DFT results

HSE06 gives Na2PdTeS [Cm] a calculated electronic band gap of 1.19 eV.
mTASK predicts that SrMg2Ir4Si4 [I-42m] (-3% uniaxial strain along [100]) has a calculated electronic band gap of 0.00 eV.
HSE06 gives Cu2HgGeSeS3 [Cm] a calculated electronic band gap of 0.94 eV.
r2SCANh predicts that strontium peroxide [I4/mmm] has a calculated electronic band gap of 4.30 eV.
HSE06 predicts that Rb2KSnF8 [P2/m] has a calculated electronic band gap of 4.10 eV.
HSE06 predicts that Ba4Pu3O10 [I4/mmm] has a calculated electronic band gap of 3.50 eV.
r2SCAN+U gives rutile-type vanadium(II) fluoride a calculated electronic band gap of 2.57 eV.
HSE06 predicts that KLa2PtO5 [P4/mbm] has a calculated electronic band gap of 1.29 eV.
evGW0 gives ordered Sn0.75Ge0.25O2 [Immm] a calculated electronic band gap of 3.56 eV.
r²SCAN gives Y2CuHfO6 [P21/c] a calculated electronic band gap of 0.76 eV.
HSEsol predicts that Y2CuPd [Fm-3m] has a calculated electronic band gap of 0.00 eV.
r²SCAN predicts that LiSr2InB4O10 [P2_1/c] has a calculated electronic band gap of 4.72 eV.